Computed values

Mg₂HgSeTe₂ in I4̄m2; GGA-PBEsol; energy of formation -0.70 eV per atom
CsIr₂P₂ in I4/mmm; r²SCAN; density 8.55 g/cm³; cohesive energy 5.11 eV/atom; states at Fermi level 0.22 per eV per atom
LiLuO₂ in P2₁/c; HSE; calculated least direct gap 6.06 eV
NaAcS₂ in R3̄m; HSEsol; energy of formation -2.01 eV per atom
TiCu2H in P4/nmm; r²SCAN; net moment 0.14 μB per atom
zinc-blende BP in F-43m; GGA-PBE; calculated band gap 1.26 eV [measured: band gap 2.1 eV (indirect)]
Er₃Th in Pm3̄m; r²SCAN; density 9.81 g/cm³; states at Fermi level 1.183 per eV per atom
SnPtS4, sheet; DFT-LDA; mean electron mass 0.49 electron masses